* ScPdIn2 (I4/mmm): r²SCAN absorption of a small sphere in water (400 to 700 nm) 16 μm²/μm³, absorption of a small sphere in water (700 to 1350 nm) 4.4 μm²/μm³
* Heusler LaAu2In (Fm-3m): r²SCAN absorption of a small sphere in water (400 to 700 nm) 30 μm²/μm³, absorption of a small sphere in water (700 to 1350 nm) 3.1 μm²/μm³
* V2AlSb3 (P-4m2): r²SCAN absorption of a small sphere in water (400 to 700 nm) 7.8 μm²/μm³, absorption of a small sphere in water (700 to 1350 nm) 2.8 μm²/μm³
* TaCu (Pmmn): r²SCAN absorption of a small sphere in water (400 to 700 nm) 9.7 μm²/μm³, absorption of a small sphere in water (700 to 1350 nm) 4.3 μm²/μm³
* Ti2MnPt (P4/mmm): r²SCAN absorption of a small sphere in water (400 to 700 nm) 8.8 μm²/μm³, absorption of a small sphere in water (700 to 1350 nm) 4.0 μm²/μm³
* Zr4Rh3Pt (Pm): r²SCAN absorption of a small sphere in water (400 to 700 nm) 12 μm²/μm³, absorption of a small sphere in water (700 to 1350 nm) 5.1 μm²/μm³
* Chevrel phase CaMo6S8: r²SCAN absorption of a small sphere in water (400 to 700 nm) 7.9 μm²/μm³, absorption of a small sphere in water (700 to 1350 nm) 1.7 μm²/μm³
* Zr3GeC2 (P63/mmc): r²SCAN absorption of a small sphere in water (400 to 700 nm) 15 μm²/μm³, absorption of a small sphere in water (700 to 1350 nm) 5.2 μm²/μm³